DFT results

Within r²SCAN, InCoSi (space group P21/m) (+2% biaxial strain in the (010) plane) is found to have a min. optical phonon freq. at Γ (imag. as negative) of 106.2 1/cm.
Within GGA-PBEsol, AlCdAsSe (space group R3m) (on the lattice of ZnAlAsSe) is found to have a min. optical phonon freq. at Γ (imag. as negative) of 26.03 1/cm.
ordered Mg0.75Cd0.25O (space group P3m1) was studied in r²SCAN, where its min. optical phonon freq. at Γ (imag. as negative) equals 59.60 1/cm, its direction-averaged lattice contribution to the thermal conductivity at 300 K equals 26.20 W/m·K, its lattice thermal conductivity perpendicular to the c axis at 300 K equals 35.78 W/m·K, its κ_L along the c axis at 300 K equals 7.020 W/m·K and its lattice thermal conductivity (κ_xx + κ_yy + κ_zz)/3 at 300 K with one isotope per element equals 28.21 W/m·K.
Within HSE06, TiRuNiAl (space group F-43m) is found to have a min. optical phonon freq. at Γ (imag. as negative) of 200.5 1/cm.
Within HSE06, β-HfMo2O8 (space group C2/c) (+2% biaxial strain in the (001) plane) is found to have a min. optical phonon freq. at Γ (imag. as negative) of 64.18 1/cm.
Within PET-MAD-S 1.6+D3(BJ) (machine-learned potential), PbMg2SiSb4 (space group I-4) (+0.8% biaxial strain in the (001) plane) is found to have a min. optical phonon freq. at Γ (imag. as negative) of 42.39 1/cm.
Within GGA-PBEsol, TiIn2MgO6 (space group R3) is found to have a min. optical phonon freq. at Γ (imag. as negative) of 130.3 1/cm, a mean electronic dielectric constant ε_∞ of 5.067, a static refractive index n(0) averaged over directions of 2.251 and a birefringence (n_e − n_o) of -0.100.
Within PET-MAD-S 1.6 (machine-learned potential), hexagonal close-packed ruthenium (-1% uniaxial strain along [1-100]) is found to have a min. optical phonon freq. at Γ (imag. as negative) of 188.9 1/cm.
Within GGA-PBEsol, α-BaZrP2O8 (space group C2/m) is found to have a min. optical phonon freq. at Γ (imag. as negative) of 23.04 1/cm, a mean electronic dielectric constant ε_∞ of 3.110 and a static refractive index n(0) averaged over directions of 1.764.
Within r²SCAN, wurtzite gallium nitride (+2% biaxial strain in the (10-10) plane) is found to have a min. optical phonon freq. at Γ (imag. as negative) of 141.5 1/cm, a mean electronic dielectric constant ε_∞ of 5.582 and a static refractive index n(0) averaged over directions of 2.362. When unstrained GaN (P63mc) is measured, the electronic permittivity is 5.5. When unstrained GaN (wurtzite, P63mc) is measured, the refractive index is 2.29 (at 1240 nm).
Ag2La2Ba2SeS5 (space group Cm) was studied in GGA-PBEsol, where its min. optical phonon freq. at Γ (imag. as negative) equals 20.82 1/cm.
Within Hartree-Fock, AgNaCdSiS4 (space group I-4) is found to have a min. optical phonon freq. at Γ (imag. as negative) of 51.62 1/cm.
Within HSE06, Zn2HgCdTe4 (space group P3m1) is found to have a min. optical phonon freq. at Γ (imag. as negative) of 22.78 1/cm.
AlGa2InSb4 (space group Amm2) (-2% biaxial strain in the (100) plane) was studied in MACE-MPA-0 (machine-learned potential), where its min. optical phonon freq. at Γ (imag. as negative) equals 39.68 1/cm.
Ag2BeGeTe3Se (space group P1) (+3% biaxial strain in the (001) plane, other dimensions held) was studied in HSE06, where its min. optical phonon freq. at Γ (imag. as negative) equals 30.66 1/cm.
Within GGA-PBEsol, Ni2CoFe (space group P4/mmm) (-2% biaxial strain in the (001) plane) is found to have a min. optical phonon freq. at Γ (imag. as negative) of 197.7 1/cm.
alpha-vanadium pentoxide (+3% uniaxial strain along [010]) was studied in MACE-MPA-0 (machine-learned potential) (remark: doubtful: it relaxed to a cell whose proportions differ from the given one's by over 8%), where its min. optical phonon freq. at Γ (imag. as negative) equals 63.04 1/cm.
Within GGA-PBEsol, In2Ir2B (space group Immm) (at 4.5 GPa) is found to have a min. optical phonon freq. at Γ (imag. as negative) of 78.06 1/cm.
Within r²SCAN, Pb3CdS4 (space group R3m) (at 0.5 GPa) is found to have a min. optical phonon freq. at Γ (imag. as negative) of -25.97 1/cm.
Within MACE-MPA-0 (machine-learned potential), WGe (space group P213) is found to have a min. optical phonon freq. at Γ (imag. as negative) of 42.39 1/cm.
Sn4SSeTe2 (space group R-3m) (at 6 GPa) was studied in PET-OMat-S (machine-learned potential), where its min. optical phonon freq. at Γ (imag. as negative) equals 52.50 1/cm.
Within r²SCAN, MoHf2SiC4 (space group P3m1) is found to have a min. optical phonon freq. at Γ (imag. as negative) of 36.04 1/cm.
Within PET-OMAD-S+D3(BJ) (machine-learned potential), PbBrI (space group R-3m) (+2% biaxial strain in the (0001) plane) is found to have a min. optical phonon freq. at Γ (imag. as negative) of 20.46 1/cm.
Within GGA-PBEsol, TaCdN2 (space group I41/amd) is found to have a min. optical phonon freq. at Γ (imag. as negative) of -85.21 1/cm.